DFT results

When Li₂CdSiSe₄ (space group I-42m) is calculated with HSE, the calculated E_gap is 2.8 eV.

When PbTi4S8 (space group R-3m) is calculated with r²SCAN, the Ti–S nearest-neighbor distance is 2.43 Å and the Pb–S nearest-neighbor distance is 2.90 Å.

We ran r²SCAN on 4H-SiC(000-1) covered by Pd₂Si and found that its energy per unit interface area is 1.85 J/m^2.

We ran HSE on the rubidium thallium tin chloride RbTlSn₂Cl₆ (space group R3) (remark: without LO-TO splitting) and found that its highest optical phonon frequency at Γ is 268 1/cm.

We ran r2SCAN and r2SCAN+rVV10 on Cu3NbTe3Se (space group R3m) (remark: signs depend on the cell's orientation) and found that its EO coefficient r22 is -1.52 pm/V, its EO coefficient r33 is 0.60 pm/V, its EO coefficient r51 is -0.48 pm/V and its EO coefficient r13 is -0.20 pm/V.

We ran r2SCAN+rVV10 on the Ba-Y-In-Bi compound Ba₂YIn₂Bi₄ (space group C2/m) and found that its shear modulus G is 13.1 GPa, its modulus of elasticity is 34.8 GPa, its Poisson's ratio is 0.33, its mass per unit volume is 7.59 g/cm3, its incompressibility K is 32.1 GPa and its universal elastic anisotropy (A_U) is 2.3.

When the Fe-Pd-Pt-Ag compound FePdPtAg (space group P4mm) is calculated with r²SCAN, the Im ε_inter at ħω = 0.5 eV is 36, the Im ε_inter at ħω = 0.75 eV is 38, the Im ε_inter at ħω = 1 eV is 33, the Im ε_inter at ħω = 1.25 eV is 22, the Im ε_inter at ħω = 1.5 eV is 23 and the Im ε_inter at ħω = 2 eV is 21.

We ran r²SCAN on Ir6Pt2B8IBr2 (space group P-1) and found that its volume is 19 Å^3/atom.